Simulation summary

W substituting for Nb in rock-salt NbC [Fm-3m] (1 in 16) was studied in DFT (r2SCAN) (remark: doubtful), where its substitution energy equals 1.65 eV.